Calculated properties

| Compound | Space group | Case | Functional | Remark | Result |
|---|---|---|---|---|---|
| orthorhombic Ce4 Cl3 N1 S3 | Cmc2$_{1}$ | - | r2SCAN | - | volume magnetization μ$_{0M}$ 0.088 T |
| trigonal Ca1 O6 Ru1 Sc1 | P-31c | - | r2SCAN | metallic, and in good metals electrons carry most of the heat | K/G 2.17; P-wave velocity V$_{P}$ 6.38 km/s; sound velocity v$_{T}$ (shear mode) 3.41 km/s; average sound velocity 3.81 km/s; Debye temperature 483 K; minimum lattice contribution to the thermal conductivity 1.3 W/mK |
| Ba2TlVO6 | I4/m | - | HSE06 | doubtful | lowest optical phonon frequency at Γ (imaginary shown as negative) 50.29 cm-1 |
| hexagonal B2 Ce3 Cl3 O6 | P6$_{3}$/m | - | r²SCAN+U | - | average Ce vibrational frequency ω$_{av}$ 120 cm-1; average B vibrational frequency ω$_{av}$ 901 cm-1; average O vibrational frequency ω$_{av}$ 464 cm-1; average Cl vibrational frequency ω$_{av}$ 163 cm-1 |
| hexagonal Ba1 Co2 O6 Sr1 | P-6m2 | - | r²SCAN+U | - | electric field gradient V$_{zz}$ at Ba 13.3 ×10²¹ V/m²; EFG asymmetry parameter η at the Ba site 0.23; Ba quadrupolar coupling magnitude 75.9 MHz; highest Ba NQR frequency 38.3 MHz; electric field gradient V$_{zz}$ at Sr 5.83 ×10²¹ V/m²; EFG asymmetry parameter η at the Sr site 0.15 |
| tetragonal As2 Au1 Sc1 | P4/nmm | - | r2SCAN | - | unscreened free-carrier plasma energy ħω_p 5.13 eV; minimum unscreened ħω_p over polarizations 2.68 eV; position of the lowest plasmon resonance 16.62 eV; plasmonic quality factor −ε$_{1}$/ε$_{2}$ at 633 nm 0.11; solar-weighted absorptance of an optically thick sample 39 %; luminous transmittance T$_{lum}$ for a 10 nm thin film 24 % |
| tetragonal Li6 O7 Si2 | P-42$_{1}$m | - | r2SCAN | - | energy above hull (E$_{hull}$) 16 meV atom⁻¹; E$_{coh}$ per atom 5.19 eV atom⁻¹; mass density 2.44 g/cm^3 |
| film of thallium hexachloroplatinate (111) on hexagonal molybdenum ditelluride (0001) | - | - | r²SCAN+rVV10 with HSE06 band edges | - | hole barrier from Tl$_{2}$PtCl$_{6}$ into MoTe$_{2}$ -1.91 eV; electron barrier from MoTe$_{2}$ into Tl$_{2}$PtCl$_{6}$ -0.560 eV |
| monoclinic In2 O1 Y4 | P2$_{1}$/m | +2% (001) biaxial strain, out-of-plane dimension fixed | MACE-MPA-0 (machine-learned potential) | - | total energy per atom referenced to zero strain 6.870 meV atom⁻¹; mean biaxial stress (tension positive) 2.008 GPa |
| Ga$_{2}$AsP(112) [zincblende (110)]/TlSbTe$_{2}$(10-14) stack | - | - | r²SCAN+rVV10 | - | work of interfacial separation 0.41 J/m^2; shortest interfacial contact distance 2.63 Å; interface dipole (ID) 0.65 eV |
| SrMg3TiN4 | I41/a | O on N's site, site 16f at 0.08 0.08 0.94, in the growth that favours it most | r²SCAN with HSE06 band edges | further charges may be stable | ΔE$_{f}$(q = +1) with the Fermi energy at the VBM -1.74 eV; ΔE$_{f}$(q = -1) with the Fermi energy at the VBM 4.86 eV |
| amorphous Ge21Si18S61 | - | - | r²SCAN+rVV10 | a learned potential made the glass; its conductivities tend to be high | minimum thermal conductivity κ$_{min}$ at 300 K from the Cahill model 0.40 W/mK; high-temperature k$_{min}$ from the Cahill model 0.42 W/mK; speed of sound (longitudinal) 3.09 km/s; shear wave speed 1.74 km/s |
| Sc6MgHf | P4/mmm | - | r2SCAN | - | Hf quadrupolar coupling magnitude 295 MHz; highest Hf NQR frequency 63.2 MHz |
| monoclinic P2 Se6 Sn2 | P2$_{1}$/c | bromine substitutional on selenium (Br$_{Se}$), 4e Wyckoff site, (x, y, z) = (0.1, 0.19, 0.94) | DD-RSH-CAM | - | ε(+/−) − E$_{v}$ 1.12 eV; E$_{c}$ − ε(+/−) 0.61 eV |
| orthorhombic B6 Cr2 Pr1 | Immm | - | r2SCAN | - | largest sphere-integrated spin magnetic moment (4f moments omitted) 1.18 μ_B |
| rhombohedral Co2 Fe1 O6 Sn1 | R3 | - | r²SCAN+U | - | conduction-band effective mass 7.30 m0 |